Simulation summary

triclinic ZnP (space group P-1, No. 2), T = 600 K / DFT-r2SCAN / κ-weighted median phonon group velocity for transport along the most conductive direction 2.4 km/s / median lifetime of phonons carrying heat along the best-conducting direction 6.5 ps
SbP5 (space group Cm), at 300 K / r2SCAN+rVV10 / κ-weighted median phonon group velocity for transport along the most conductive direction 2.7 km/s / median lifetime of phonons carrying heat along the best-conducting direction 7.0 ps
rhombohedral InHf2P3O12 (space group R-3c, No. 167), T = 300 K / DFT-r2SCAN / median group speed of heat-conducting phonon modes 2.0 km/s
orthorhombic GaCa3As3 (space group Pnma, No. 62), T = 600 K / DFT-r2SCAN / κ-weighted median phonon group velocity for transport along the most conductive direction 1.8 km/s / median lifetime of phonons carrying heat along the best-conducting direction 2.5 ps
Ge3TeSe2 (space group P3m1), at 300 K / r2SCAN+rVV10 / κ-weighted median phonon group velocity for transport along the least conductive direction 1.2 km/s / median heat-carrier lifetime in the least thermally conductive direction 5.3 ps
rhombohedral cadmium chloride (CdCl2) (space group R-3m, No. 166), T = 300 K / r2SCAN+rVV10 / κ-weighted median phonon group velocity for transport along the least conductive direction 1.2 km/s / median heat-carrier lifetime in the least thermally conductive direction 28 ps
triclinic CsH3P2O6 (space group P-1, No. 2), T = 300 K / DFT-r2SCAN / κ-weighted median phonon group velocity for transport along the most conductive direction 1.3 km/s / median lifetime of phonons carrying heat along the best-conducting direction 2.3 ps
Si2Te (space group Cmcm), at 300 K / r2SCAN+rVV10 / κ-weighted median phonon group velocity for transport along the least conductive direction 1.1 km/s / median heat-carrier lifetime in the least thermally conductive direction 40 ps